DFT results

MS-PBEl gives ZrIrSn (space group Pnma) an average DOS within approximately ±0.4 eV of the Fermi level of 0.491 states/eV per atom.
DFT-r2SCAN gives CaAgSn$_3$ (space group Cmmm) an Ag 4d PDOS per atom integrated over occupied states of 9.8, a band center ε_4d − E$_F$ of occupied Ag states of -5.88 eV, a Sn 5s PDOS per atom integrated over occupied states of 1.5, a band center ε_5s − E$_F$ of occupied Sn states of -7.66 eV, a Sn 5p PDOS per atom integrated over occupied states of 3.0 and a band center ε_5p − E$_F$ of occupied Sn states of -3.04 eV.
DFT-HSE06 predicts that holes in huntite-type holmium aluminium borate (remark: The holes are so heavy that they may hop rather than move in bands, which the calculation assumes) has a highest power factor normalised by the relaxation time at room temperature of 3.6 ×10¹⁰ W/(m K² s), a highest power factor normalised by the relaxation time at 600 K of 7.0 ×10¹⁰ W/(m K² s) and a highest power factor normalised by the relaxation time at 900 K of 11 ×10¹⁰ W/(m K² s).
DFT-r2SCAN gives LaAl$_4$ (space group Imma) a shortest Al–Al bond length of 2.65 Å and a first-neighbor distance r(La–Al) of 3.22 Å.